Computed values

Crystal & Symmetry & Theory & Plasma frequency [eV] & Fermi-surface rms average of v_F [×10⁵ m/s] & ρ_0 × λ [×10⁻¹⁶ Ω m²] & Lowest Drude plasma frequency [eV] & Maximum plasma frequency [eV] & ρλ along the most favorable axis [×10⁻¹⁶ Ω m²] \\
\hline
La5Sn2O12 & C2/m & r2SCAN & 0.62 & 0.65 & 94.0 & 0.48 & 0.73 & 73.0 \\
trigonal Pa2AsON & P3m1, #156 & r2SCAN & 0.51 & 1.08 & 222 & 0.42 & 0.65 & 142 \\
orthorhombic RhYbGe & Pnma, #62 & r2SCAN & 2.56 & 2.15 & 17.3 & 1.92 & 3.43 & 10.5 \\
orthorhombic In3Au10Ca4 & Cmce, #64 & r2SCAN & 3.12 & 5.21 & 28.6 & 3.00 & 3.28 & 26.1 \\
orthorhombic NiSr2Ba & Pnna, #52 & r2SCAN & 1.35 & 2.67 & 77.7 & 1.14 & 1.52 & 57.8 \\
tetragonal ZnPtPdMg & I-4m2, #119 & r2SCAN & 6.98 & 11.8 & 12.2 & 6.04 & 8.55 & 7.98 \\
Ca2Pt & P-62m & r2SCAN & 2.40 & 3.86 & 35.8 & 2.36 & 2.46 & 33.4 \\
La3RhSn3Ge2 & P-62m & r2SCAN & 2.91 & 3.21 & 22.2 & 2.06 & 3.26 & 19.4 \\